Simulation summary

HISS predicts that a neutral Cl$_\text{i}$ center in MgH$_6$Cu$_3$O$_6$Cl$_2$ (P-3m1, No. 164) (supercell size: 36 atoms) has a computed ε(lowest unoccupied) − ε(highest occupied) of 0.000 eV, a net μ$_{spin}$ per cell of 5 μ_B and a maximum local spin moment of 0.749 μ_B.
PBEsol gives a Cl$_\text{Te}$ center (next to 3 In) in AgIn$_2$Te$_3$I (Cm, No. 8) (Cl doping level: 16.7%) a computed ε(lowest unoccupied) − ε(highest occupied) of 0.000 eV.
HSE06 predicts that Co substituting for Al in RbAlC2O6 (R-3) (1 in 4) has a computed ε(lowest unoccupied) − ε(highest occupied) of 2.694 eV, a net μ$_{spin}$ per cell of 4 μ_B and a maximum local spin moment of 3.196 μ_B.
DD-RSH-CAM gives a neutral Vac$_\text{Y}$ center in YMnGeO$_5$ (P-1, No. 2) (supercell size: 32 atoms) a computed ε(lowest unoccupied) − ε(highest occupied) of 2.292 eV, a net μ$_{spin}$ per cell of 1 μ_B and a maximum local spin moment of 3.512 μ_B.
WC predicts that a Pb$_\text{Si}$ center (site 5 of 7) in Sn$_4$Ge$_5$Si$_7$ (P3m1, No. 156) (substitution level 1/21) has a computed ε(lowest unoccupied) − ε(highest occupied) of 0.000 eV.
r2SCAN+D3(BJ)-ATM gives In$_4$P$_2$AsSb (Pmm2, No. 25) a computed ε(lowest unoccupied) − ε(highest occupied) of 0.116 eV.
PBEsol gives a neutral Cu$_\text{S}$ center (next to 3 Cr and 1 Cu) in A-site-ordered spinel CuGaCr$_4$S$_8$ (supercell size: 28 atoms) (remark: not the ground state; doubtful: the moment doesn't fit the electron count, so bands are partly filled on this k-mesh) a computed ε(lowest unoccupied) − ε(highest occupied) of 0.000 eV.
r2SCAN+D3(BJ)-ATM gives N substituting for Si (site 2 of 4) in SnSi2 (P2/m) (1 in 16) (remark: doubtful: the moment doesn't fit the electron count, so bands are partly filled on this k-mesh) a computed ε(lowest unoccupied) − ε(highest occupied) of 0.000 eV.